{"compound": "orthorhombic SrLa3Te4", "space_group": "Cmmm", "method": "DFT-r2SCAN", "formation energy [eV/atom]": -1.86}